First-principles data

[DFT-r2SCAN] hexagonal Al3Pd2Sc (P6/mmm, #191): hull distance = 47 meV/atom, cohesive energy = 4.64 eV atom⁻¹, density of states at the Fermi level = 0.38 per eV per atom, band-structure Sommerfeld coefficient γ_band = 5.40 mJ/(mol K²), volumetric mass density = 5.65 g/cm³